FeW3(PO4)6 in P1 by HSE06 => largest unsigned sphere-projected magnetic moment among iron sites 4.13 Bohr magnetons, largest unsigned sphere-projected magnetic moment among tungsten sites 0.43 Bohr magnetons